Calculated properties

When ZrTi$_2$Ru (P4mm) is calculated with r2SCAN, the N(E) within ~0.2 eV of E$_F$ is 1.199 states/eV per atom, the average Fermi velocity is 2.828 10⁵ m/s, the intraband plasma frequency ω$_p$ (isotropic average) is 4.104 eV, the ab-plane unscreened plasma frequency is 4.461 eV, the c-axis unscreened plasma energy is 3.273 eV and the directionally averaged resistivity–mean free path product is 9.557 10⁻¹⁶ Ω m². When Ti$_3$Ir (Immm) is calculated with HSE06, the N(E) within ~0.2 eV of E$_F$ is 0.750 states/eV per atom and the average Fermi velocity is 3.533 10⁵ m/s. When TaVN$_2$ (Pmm2) is calculated with PBEsol, the N(E) within ~0.2 eV of E$_F$ is 0.098 states/eV per atom, the G$_{VRH}$ is 255.2 GPa, the Young's modulus (Voigt–Reuss–Hill average) is 615.0 GPa, the Poisson's ratio (Voigt–Reuss–Hill average) is 0.205, the aggregate compressional wave velocity V$_P$ is 7.809 km s⁻¹ and the polycrystalline shear wave velocity is 4.756 km s⁻¹. We ran OFR2 on AgAl4 (R-3m) and found that its N(E) within ~0.2 eV of E$_F$ is 0.305 states/eV per atom. When Y$_2$WMoSi$_2$C (Cm) (+2% strain along [001], no Poisson relaxation) is calculated with SOGGA11, the N(E) within ~0.2 eV of E$_F$ is 0.286 states/eV per atom, the strain energy is 4.085 meV per atom and the σ$_{uniaxial}$ (tensile > 0) is 3.877 GPa. When LaO$_2$ (P$\bar{1}$) is calculated with mTASK, the N(E) within ~0.2 eV of E$_F$ is 0.751 states/eV per atom. When Ti$_3$MoAl$_2$ (P4/mmm) (external pressure of 8 GPa) is calculated with LAK, the N(E) within ~0.2 eV of E$_F$ is 0.596 states/eV per atom. When HfTe4 (P4/mcc) is calculated with HSEsol, the N(E) within ~0.2 eV of E$_F$ is 0.114 states/eV per atom. We ran r2SCAN on Ta$_5$W$_3$ (R32) (+1% strain applied along the [0001] axis) and found that its N(E) within ~0.2 eV of E$_F$ is 1.016 states/eV per atom. We ran r2SCAN on LaHg$_3$Al (I4mm) (at the lattice parameters of LaZn$_3$Al) and found that its N(E) within ~0.2 eV of E$_F$ is 0.349 states/eV per atom. When Ba2Pd6CuP (R-3m) is calculated with LDA, the N(E) within ~0.2 eV of E$_F$ is 0.270 states/eV per atom. When Au$_2$HgGeTe$_4$ (I$\bar{4}$2m) (+0.5% strain applied along the [100] axis) is calculated with r2SCAN+SOC, the N(E) within ~0.2 eV of E$_F$ is 0.100 states/eV per atom.